Calculated properties

Ti3ZrO2S2 (P3m1, no. 156) by optB88-vdW -> conventional cell volume 104.1 Å³, number of atoms in the cell 8, volume per atom 13.02 Å³
Ca2RbO6I (R-3, no. 148) by r2SCAN -> conventional cell volume (hexagonal axes) 472.8 Å³, number of formula units Z 3
NbTaNa2O6 (Fm-3m, no. 225) by SevenNet-l3i5+D3(BJ) (machine-learned potential) -> conventional cell volume 503.2 Å³, number of formula units Z 4
InFrSe2 (R-3m, no. 166) by HSE06 -> conventional cell volume (hexagonal axes) 375.3 Å³, number of formula units Z 3
Al4NbTi (F222, no. 22) by PBE -> conventional cell volume (Z = 4) 402.4 Å³
c-Na3SbS4 by revTPSS -> conventional cell volume (16 atoms) 367.9 Å³
Ti5SnSi2 (I4/mcm) by SevenNet-0 (machine-learned potential) -> conventional cell volume 539.1 Å³, number of formula units Z 4
ThSrBr6 (Pmma, no. 51) by r2SCAN+rVV10 -> conventional cell volume (16 atoms) 476.5 Å³